* MnFeS2 (manganese iron sulfide) (No. 115): r2SCAN+rVV10 isochoric molar heat capacity at 50 K 21.2 J/(mol K), isochoric molar heat capacity at 100 K 50.4 J/(mol K), isochoric molar heat capacity at 200 K 80.4 J/(mol K), isochoric molar heat capacity at 298 K 90.0 J/(mol K), isochoric molar heat capacity at 600 K 97.2 J/(mol K), isochoric molar heat capacity at 1000 K 98.8 J/(mol K)
* MgGaAlO4 (magnesium gallium aluminum oxide) (No. 91): r²SCAN isochoric molar heat capacity at 50 K 5.6 J/(mol K), isochoric molar heat capacity at 100 K 30.1 J/(mol K), isochoric molar heat capacity at 200 K 86.8 J/(mol K), isochoric molar heat capacity at 298 K 121.1 J/(mol K), isochoric molar heat capacity at 600 K 157.5 J/(mol K), isochoric molar heat capacity at 1000 K 168.0 J/(mol K)
* La3BS6 (No. 36): r²SCAN isochoric molar heat capacity at 50 K 61 J/(mol K), isochoric molar heat capacity at 100 K 132 J/(mol K), isochoric molar heat capacity at 200 K 198 J/(mol K), isochoric molar heat capacity at 298 K 222 J/(mol K), isochoric molar heat capacity at 600 K 242 J/(mol K), isochoric molar heat capacity at 1000 K 246 J/(mol K)
* omega-Ti: r²SCAN isochoric molar heat capacity at 50 K 4.3 J/(mol K), isochoric molar heat capacity at 100 K 13.8 J/(mol K), isochoric molar heat capacity at 200 K 21.2 J/(mol K), isochoric molar heat capacity at 298 K 23.1 J/(mol K), isochoric molar heat capacity at 600 K 24.5 J/(mol K), isochoric molar heat capacity at 1000 K 24.8 J/(mol K) [observed: Ti (P63/mmc): heat capacity = 25 J/(mol K) (at STP)]
* Hf3K2OF12 (No. 166): r²SCAN isochoric molar heat capacity at 50 K 74 J/(mol K), isochoric molar heat capacity at 100 K 184 J/(mol K), isochoric molar heat capacity at 200 K 317 J/(mol K), isochoric molar heat capacity at 298 K 376 J/(mol K), isochoric molar heat capacity at 600 K 428 J/(mol K), isochoric molar heat capacity at 1000 K 441 J/(mol K)
* MoCl3 (P-31c): r2SCAN+U+rVV10 isochoric molar heat capacity at 50 K 26.0 J/(mol K), isochoric molar heat capacity at 100 K 55.2 J/(mol K), isochoric molar heat capacity at 200 K 82.8 J/(mol K), isochoric molar heat capacity at 298 K 91.2 J/(mol K), isochoric molar heat capacity at 600 K 97.6 J/(mol K), isochoric molar heat capacity at 1000 K 98.8 J/(mol K) [observed: MoCl3 (phase not stated): heat capacity = 94.8 J/(mol K) (298 K)]
* Er2CuS2O14Te2 (No. 2): r²SCAN isochoric molar heat capacity at 50 K 76 J/(mol K), isochoric molar heat capacity at 100 K 176 J/(mol K), isochoric molar heat capacity at 200 K 298 J/(mol K), isochoric molar heat capacity at 298 K 370 J/(mol K), isochoric molar heat capacity at 600 K 466 J/(mol K), isochoric molar heat capacity at 1000 K 500 J/(mol K)
* Hf3N4 (hafnium nitride) (No. 12): r²SCAN isochoric molar heat capacity at 50 K 25.2 J/(mol K), isochoric molar heat capacity at 100 K 57.4 J/(mol K), isochoric molar heat capacity at 200 K 103.6 J/(mol K), isochoric molar heat capacity at 298 K 131.6 J/(mol K), isochoric molar heat capacity at 600 K 161.0 J/(mol K), isochoric molar heat capacity at 1000 K 169.4 J/(mol K)
* GaAs (P42/mnm): r2SCAN+rVV10 isochoric molar heat capacity at 50 K 14.2 J/(mol K), isochoric molar heat capacity at 100 K 29.6 J/(mol K), isochoric molar heat capacity at 200 K 42.6 J/(mol K), isochoric molar heat capacity at 298 K 46.4 J/(mol K), isochoric molar heat capacity at 600 K 49.0 J/(mol K), isochoric molar heat capacity at 1000 K 49.6 J/(mol K) [observed: GaAs (zincblende, F-43m): heat capacity = 50.6 J/(mol K) (300 K)]
* wurtzite CdSe (No. 186): r2SCAN+rVV10 isochoric molar heat capacity at 50 K 22.2 J/(mol K), isochoric molar heat capacity at 100 K 37.4 J/(mol K), isochoric molar heat capacity at 200 K 46.0 J/(mol K), isochoric molar heat capacity at 298 K 48.0 J/(mol K), isochoric molar heat capacity at 600 K 49.4 J/(mol K), isochoric molar heat capacity at 1000 K 49.8 J/(mol K) [observed: heat capacity = 49.58 J/(mol K) (single crystal, 300 K)]
* AlSiTe3 (No. 162): r2SCAN+rVV10 isochoric molar heat capacity at 50 K 46.5 J/(mol K), isochoric molar heat capacity at 100 K 80.0 J/(mol K), isochoric molar heat capacity at 200 K 106.5 J/(mol K), isochoric molar heat capacity at 298 K 115.5 J/(mol K), isochoric molar heat capacity at 600 K 122.0 J/(mol K), isochoric molar heat capacity at 1000 K 124.0 J/(mol K)
* MgPtB2O6 (No. 148): r²SCAN isochoric molar heat capacity at 50 K 11 J/(mol K), isochoric molar heat capacity at 100 K 43 J/(mol K), isochoric molar heat capacity at 200 K 107 J/(mol K), isochoric molar heat capacity at 298 K 148 J/(mol K), isochoric molar heat capacity at 600 K 208 J/(mol K), isochoric molar heat capacity at 1000 K 232 J/(mol K)